Calculated properties

When the (10-10) surface of Ti3SiC2 in P63/mmc is calculated with r2SCAN meta-GGA, the adsorption energy of F by r2SCAN is -1.848 eV.